Computed values

compound & symmetry & theory & CIELAB lightness L* & a* & color parameter b* & chroma (C*$_{ab}$) \\
\hline
ZrPd6Al5 & Cmmm & r2SCAN & 79 & 0.00 & 5 & 5 \\